crystal & symmetry & system & theory & remark & result \\
\hline
Sr$_{3}$ZnO & #221 & - & GGA-PBEsol & - & B$_{0}$ 38 GPa \\
1:2 ordered perovskite Ba$_{3}$MgTa$_{2}$O$_{9}$ & - & point defect V$_{\mathrm{O}}$, site 6i at 0.17 0.83 0.68, in the growth that favours it most & r2SCAN with HSE06 band edges & further charges may be stable & defect formation energy at the valence band maximum (q = +2) -6.14 eV; defect formation energy at the valence band maximum (q = +1) -2.73 eV; defect formation energy at the valence band maximum (q = 0) 1.48 eV \\
Au$_{5}$Si & #8 & - & r²SCAN & - & optical dielectric constant (real part, 633 nm) -11; imaginary part of the dielectric constant at a wavelength of 633 nm 22 \\
TaRuRh$_{2}$ & #123 & - & r²SCAN & - & heat of formation -0.5 eV/atom \\
SnBrF & #14 & - & r2SCAN, of the electrons alone, at long wavelengths & - & birefringence 0.126; refr. index 2.000 \\
VNi$_{4}$Zn & #12 & - & r²SCAN & - & ε$_{2}$^inter(3 eV) 13; ε$_{2}$^inter(5 eV) 7.3 \\
TaRh$_{6}$Be$_{5}$ & #71 & - & r²SCAN & - & ε$_{2}$^inter(3 eV) 17; ε$_{2}$^inter(5 eV) 8.8 \\
CsRbCa$_{2}$Sb$_{2}$ & #99 & - & r2SCAN+rVV10 & - & average volume per atom 42 Å³ per atom \\